DFT results

Compound  Space group  Case  Functional  Remark  Result  measured
Sn2Ge2S3Se5  -  In substituting for Ge (next to 2 S and 4 Se) in a sheet, 1 in 4  PBEsol+D3(BJ)  doubtful  electron work function 6.17 eV  -
AgCd2InSe4  I-42m  holes  r²SCAN with spin–orbit coupling  The undoped crystal's own electrons and holes change the coefficient by 10 μV/K or more up to 10¹⁹ per cm³ at 900 K, and the second set's often at heavier doping and lower temperature too. Those values hang on the gap, and on giving electrons and holes the same relaxation time. r2SCAN usually makes a gap too narrow. HSE06 gives these bands a gap of 1.13 eV  Seebeck coefficient (1e+18 cm⁻³ doping, 300 K) 468 μV K⁻¹; Seebeck coefficient (1e+19 cm⁻³ doping, 300 K) 282 μV K⁻¹; Seebeck coefficient (1e+20 cm⁻³ doping, 300 K) 140 μV K⁻¹; Seebeck coefficient (1e+21 cm⁻³ doping, 300 K) 56 μV K⁻¹  -
La2MgHfO6  P21/c  temperature: 300  r2SCAN  -  κL along c at 300 K (r2SCAN-BTE) 4.15 W/(m·K)  -
Fd-3m Si(100) on C2/m Ga2O3(100)  -  -  r²SCAN+rVV10 with HSE06 band edges  -  valence band step from Ga2O3 to Si 3.35 eV; conduction band step from Ga2O3 to Si 0.29 eV  the interface of Si with Ga2O3 (amorphous): valence band offset 3.5 eV (Si's edge is the higher, amorphous Ga2O3, by PLD, XPS Kraut method), conduction band offset 0.2 eV (Ga2O3's edge is the higher, amorphous Ga2O3, by PLD, XPS Kraut method)
orthorhombic SrSnO3(001)/orthorhombic P(010) junction  -  -  r²SCAN+rVV10  -  work of separation per unit area 0.72 J m-2; smallest cross-interface atomic separation 1.52 Å; interfacial dipole 0.63 eV  -
AuLaP2Zn  P3m1  -  r2SCAN  elastically unstable  calculated density 7.38 g/cc  -
Bi3Eu5  P63/mcm  -  r²SCAN+rVV10  -  interband part of Im ε(ω) at a photon energy of 3 eV 12; interband part of Im ε(ω) at a photon energy of 5 eV 8.2  -
Tl2(SH)Br  P21/m  -  r²SCAN+rVV10  -  hole effective mass along [010] 0.35 m_e; mh at 9° to the (001) plane normal 0.79 m_e; m* of holes at 9° from the a-axis 1.6 m_e  -
Ti3Pd2Cu  Cmmm  -  r2SCAN  -  B0 152 GPa  -
CdCr2O14P4  P-1  -  r²SCAN+U  -  dNN(P–O) 1.49 Å; dNN(Cr–O) 1.92 Å; dNN(Cd–O) 2.28 Å  -
AuMg5  Cmcm  -  r2SCAN  -  formation energy from the elements -0.23 eV per atom  -
AgGeInSe4  I-4  -  r²SCAN+rVV10  -  conduction-band density-of-states effective mass 0.15 m_e; effective density of states for electrons at T = 300 K 1.5e+18 cm⁻³; CB1–CB2 separation 1.31 eV; hole effective mass mh* 0.98 m_e; hole density-of-states effective mass 3.4 m_e; valence band effective density of states Nv at 300 K 1.6e+20 cm⁻³  -
Ni5O8  R-3m  at 600 K  r²SCAN+U  -  phonon frequency at which cumulative κ_lat reaches 50% of the total 105 1/cm; phonon frequency at which cumulative κ_lat reaches 90% of the total 324 1/cm  -
cubic zinc(II) selenide  -  Zn vacancy defect next to interstitial H (Vac_Zn–H_i)  HSE06  -  metastable acceptor ionization energy (0/-) 0.27 eV; metastable charge-state transition level (0/-) under the CBM 2.15 eV  -
beta-hafnium oxyphosphate  -  -  r2SCAN  -  E above hull 5 meV per atom; cohesive energy per atom 6.58 eV per atom; calculated density 5.50 g/cc; energy of formation including the spin-orbit interaction -3.112 eV per atom  -
BaGe3O9Sn  P-6c2  -  r²SCAN shifted to the HSE06 gap  -  energy at which direct absorption first reaches 1 per micrometre 5.60 eV; theoretical E_onset − Eg 0.72 eV; energy at which direct absorption first reaches 10 per micrometre 6.05 eV; direct absorption coefficient at 589 nm 0.00 per μm; theoretical maximum power conversion efficiency of a 0.5 μm thick solar cell from direct absorption 0.0 %  -